An antimony monovacancy in orthorhombic ordered Sb₂Se₁.₅S₁.₅ in #26 (Wyckoff position 2b at (0.5, 0.42, 0.94)) was studied in r2SCAN+rVV10 with HSE06 band edges (remark: further charges may be stable), where its trap level E_t − E_v (+/3-) equals 0.62 eV and its trap depth E_c − E_t (+/3-) equals 0.87 eV.
An oxygen-on-fluorine substitution in monoclinic TaSrF₇ in #11 (crystallographic site 4f, (x, y, z) = (0.19, 0.08, 0.64)) was studied in r2SCAN with HSE06 band edges, where its trap level E_t − E_v (2+/+) equals 1.62 eV, its trap depth E_c − E_t (2+/+) equals 6.23 eV, its trap level E_t − E_v (+/0) equals 1.62 eV, its trap depth E_c − E_t (+/0) equals 6.23 eV, its trap level E_t − E_v (0/-) equals 3.74 eV and its trap depth E_c − E_t (0/-) equals 4.11 eV.
A silicon-on-phosphorus substitution in hexagonal In₂CaP₂ in #194 was studied in hybrid DFT (HSE06), where its trap level E_t − E_v (0/-) equals 0.01 eV and its trap depth E_c − E_t (0/-) equals 1.11 eV.
Within r2SCAN+rVV10 with HSE06 band edges, a fluorine-on-selenium substitution in 3R-MoSe₂ in #160 (3a (0, 0, 0.25)) is found to have a trap level E_t − E_v (+/0) of 0.77 eV, a trap depth E_c − E_t (+/0) of 0.64 eV, a trap level E_t − E_v (0/-) of 1.28 eV and a trap depth E_c − E_t (0/-) of 0.13 eV.
An aluminum monovacancy in monoclinic Al₂GaAs₃ in #9 (4a (0.5, 0.08, 0.5)) was studied in r2SCAN with HSE06 band edges (remark: further charges may be stable), where its trap level E_t − E_v (-/2-) equals 0.78 eV, its trap depth E_c − E_t (-/2-) equals 1.30 eV, its trap level E_t − E_v (2-/3-) equals 1.30 eV and its trap depth E_c − E_t (2-/3-) equals 0.78 eV.
An indium monovacancy in orthorhombic In₂CaS₄ in #66 was studied in hybrid DFT (HSE06), where its trap level E_t − E_v (-/3-) equals 1.72 eV and its trap depth E_c − E_t (-/3-) equals 1.39 eV.
Within hybrid DFT (HSE06), a beryllium monovacancy in monoclinic BeNa₂SiO₄ in #14 is found to have a trap level E_t − E_v (-/2-) of 2.24 eV and a trap depth E_c − E_t (-/2-) of 4.29 eV.
An oxygen monovacancy in monoclinic Bi₂Sr₄O₉ in #14 (4e site (0.09, 0.21, 0.55)) was studied in DD-RSH-CAM (remark: further charges may be stable), where its trap level E_t − E_v (2+/0) equals 2.38 eV and its trap depth E_c − E_t (2+/0) equals 1.00 eV.
Within DD-RSH-CAM, interstitial O in CaPdP2O7 in Imma (remark: further charges may be stable) is found to have a trap level E_t − E_v (0/-) of 1.44 eV and a trap depth E_c − E_t (0/-) of 3.60 eV.
Within r2SCAN with HSE06 band edges, an oxygen monovacancy in hexagonal Ta₂Sr₄O₉ in #176 (12i site at (0.08, 0.35, 0.6)) is found to have a trap level E_t − E_v (2+/+) of 3.31 eV, a trap depth E_c − E_t (2+/+) of 2.58 eV, a trap level E_t − E_v (+/0) of 3.96 eV, a trap depth E_c − E_t (+/0) of 1.92 eV, a trap level E_t − E_v (0/-) of 5.32 eV and a trap depth E_c − E_t (0/-) of 0.57 eV.
Within DD-RSH-CAM, antisite sulfur on the cadmium sublattice in tetragonal BeCdS₂ in #122 is found to have a trap level E_t − E_v (+/0) of 0.99 eV, a trap depth E_c − E_t (+/0) of 3.07 eV, a trap level E_t − E_v (0/-) of 2.50 eV, a trap depth E_c − E_t (0/-) of 1.56 eV, a trap level E_t − E_v (-/2-) of 2.75 eV and a trap depth E_c − E_t (-/2-) of 1.32 eV.
Within r2SCAN with HSE06 band edges, antisite oxygen on the nitrogen sublattice in rhombohedral Ag₃NSeO₃ in #161 (remark: further charges may be stable; Its formation energy is below zero at every Fermi level, so either the crystal takes up this defect in bulk, or a competing phase that would limit it isn't listed) is found to have a trap level E_t − E_v (+/-) of 1.30 eV.